Calculated properties

Sc<sub>2</sub>In<sub>2</sub>AlN<sub>5</sub> (Imm2, orthorhombic) was studied in SevenNet-l3i5 (machine-learned potential), where its unit-cell volume equals 233.4 Å³, its number of formula units Z equals 2 and its volume per atom equals 11.67 Å³.

Ga2PAs (P3m1) was studied in r²SCAN, where its unit cell volume equals 257.4 Å³ and its number of atoms in the cell equals 12.

SrCa<sub>7</sub>Ni<sub>4</sub> (P1, triclinic) was studied in PET-OMat-S (machine-learned potential), where its cell volume equals 352.8 Å³ and its number of formula units Z equals 1.

Within r²SCAN+rVV10, MgIn3AsSe4 (R3m) is found to have a cell volume V (hexagonal axes) of 2445 Å³, a number of formula units Z of 9 and a volume per atom of 30.19 Å³.

BiMgS<sub>2</sub>Br (C2/m, monoclinic) was studied in r²SCAN, where its unit cell volume equals 481.6 Å³ and its number of atoms in the cell equals 20.

Within PBEsol, Sr<sub>4</sub>As<sub>2</sub>ClBr (Imma, orthorhombic) is found to have a unit cell volume of 980.5 Å³ and a number of formula units Z of 4.

Within r²SCAN, La<sub>2</sub>ScZrAs<sub>4</sub> (P2/m, monoclinic) is found to have a unit cell volume (8 atoms) of 196.6 Å³ and a volume per atom of 24.57 Å³.

Within r²SCAN, ScNpMoO<sub>6</sub> (P4<sub>2</sub>nm, tetragonal) is found to have a unit cell volume of 230.9 Å³ and a number of formula units Z of 2.

Within PBEsol, CSi<sub>7</sub> (R3m, rhombohedral) is found to have a unit-cell volume (hexagonal axes, 24 atoms) of 421.0 Å³ and a volume per atom of 17.54 Å³.

EuHg<sub>7</sub>P<sub>16</sub> (P-6m2, hexagonal) was studied in r²SCAN+rVV10, where its volume of the unit cell equals 516.7 Å³, its number of formula units Z equals 1 and its volume per atom equals 21.53 Å³.

Within SevenNet-0 (machine-learned potential), half-Heusler ZrCoAs is found to have a cell volume V (Z = 4) of 202.3 Å³.

hexagonal Ge<sub>2</sub>Sb<sub>2</sub>Te<sub>4</sub>Se was studied in r²SCAN+D4, where its volume of the unit cell (Z = 1) equals 274.1 Å³.

ordered HgSe<sub>0.25</sub>Te<sub>0.75</sub> (P3m1, trigonal) was studied in SCAN, where its volume of the conventional unit cell (8 atoms) equals 263.7 Å³.

Within rev-vdW-DF2, POI<sub>3</sub> (Pmn2<sub>1</sub>, orthorhombic) is found to have a volume of the conventional unit cell of 365.3 Å³ and a number of formula units Z of 2.

ScAu2Al (Fm-3m) was studied in r²SCAN, where its unit cell volume (16 atoms) equals 281.0 Å³.

HfGeO<sub>4</sub> (hafnium germanate) (Cmmm, orthorhombic) was studied in LDA, where its conventional cell volume equals 128.9 Å³ and its number of atoms in the cell equals 12.

HfNb<sub>3</sub>S<sub>8</sub> (C2/m, monoclinic) was studied in LDA, where its unit cell volume equals 437.5 Å³, its number of formula units Z equals 2 and its volume per atom equals 18.23 Å³.

KP<sub>2</sub> (R-3m, rhombohedral) was studied in r²SCAN, where its unit cell volume (hexagonal axes) equals 749.8 Å³ and its number of atoms in the cell equals 27.

Within r²SCAN, YPd<sub>12</sub>Bi<sub>3</sub> (P4/mmm, tetragonal) is found to have a volume of the conventional unit cell of 275.4 Å³, a number of formula units Z of 1 and a volume per atom of 17.21 Å³.

TaV<sub>2</sub>Ni<sub>6</sub>Zn<sub>3</sub> (Cmmm, orthorhombic) was studied in r²SCAN+rVV10, where its volume of the conventional unit cell (24 atoms) equals 284.9 Å³.

TaCoGa2 (Cmcm) was studied in HSE06, where its cell volume (16 atoms) equals 224.1 Å³ and its volume per atom equals 14.01 Å³.

Within r²SCAN+rVV10, Cd2SnO4 (Pbam) is found to have a unit-cell volume (Z = 2) of 175.7 Å³.

CeLu<sub>2</sub>In<sub>3</sub> (P4/mmm, tetragonal) was studied in PBEsol+U, where its unit cell volume equals 146.6 Å³ and its number of formula units Z equals 1.

Within r²SCAN, VW (Pm-3m, cubic) is found to have a unit-cell volume (Z = 1) of 28.82 Å³.

Within PET-MAD-S 1.6 (machine-learned potential), lithium aluminum selenide (LiAlSe2) (I-42d, no. 122) is found to have a cell volume of 371.8 Å³, a number of atoms in the cell of 16 and a volume per atom of 23.24 Å³.

Within MACE-MPA-0 (machine-learned potential), BaSr<sub>4</sub>O<sub>5</sub> (C2/m, monoclinic) is found to have a unit cell volume of 368.0 Å³, a number of formula units Z of 2 and a volume per atom of 18.40 Å³.

parawollastonite-type cadmium metasilicate was studied in PBEsol, where its volume of the unit cell (60 atoms) equals 762.6 Å³.

MgGa<sub>4</sub>Al<sub>7</sub>Nb<sub>3</sub>O<sub>24</sub> (Cm, monoclinic) was studied in r²SCAN, where its cell volume equals 844.7 Å³, its number of formula units Z equals 2 and its volume per atom equals 10.83 Å³.

Within PBEsol, Cs<sub>2</sub>ScAgH<sub>6</sub> (Fm-3m, cubic) is found to have a unit cell volume (Z = 4) of 617.8 Å³.

Within PBEsol, In3GaO6 (R3) is found to have a unit cell volume (hexagonal axes) of 357.9 Å³ and a number of atoms in the cell of 30.

Within r²SCAN, Rb<sub>3</sub>Ca<sub>4</sub>F<sub>12</sub> (Im-3, cubic) is found to have a unit-cell volume (Z = 2) of 709.5 Å³.

Within HISS, NiZn<sub>2</sub>Al<sub>6</sub> (P-62m, hexagonal) is found to have a unit cell volume (Z = 1) of 135.8 Å³.